crystal & symmetry & method & result \\
\hline
orthorhombic C4H16Cl6N2Sn & Pnnm & r²SCAN+rVV10 shifted to the HSE06 gap & photon energy hν at the 1 per micron onset of direct absorption 4.72 eV; theoretical energy difference ΔE (absorption onset minus band gap) 0.45 eV; photon energy hν at the 10 per micron onset of direct absorption 5.19 eV; optical absorption coefficient for vertical transitions at a wavelength of 589 nm 0.00 per μm; ideal solar conversion efficiency of a 0.5 micron thick PV cell without phonon-assisted absorption 0.0 % \\
tetragonal ordered SrTe0.25Se0.75 & P4/mmm & r²SCAN & lowest q = 0 optical phonon frequency ν_opt (minus sign if imaginary) 44.22 cm⁻¹; mean high-frequency relative permittivity 4.867; mean long-wavelength refractive index 2.206; birefringence n_∥ − n_⊥ relative to the optic axis -0.007 \\